Computed values

| Crystal | Space group | Theory | Volume of the unit cell (4 atoms) [Å³] | Volume per atom [Å³] |
|---|---|---|---|---|
| ordered KI0.5Br0.5 | P4/mmm, no. 123 | PET-OMat-S (machine-learned potential) | 169.7 | 42.41 |